With HSE06, we obtain for monoclinic Y₂Te₄O₁₁ in C2/c a calculated minimum direct band gap of 4.73 eV, a calculated band gap with SOC of 4.62 eV and a calculated minimum direct band gap with spin-orbit coupling of 4.71 eV. With HSE06, we obtain for C17H14ClNO in P21 a calculated minimum direct band gap of 4.33 eV and a calculated band gap with SOC of 4.25 eV.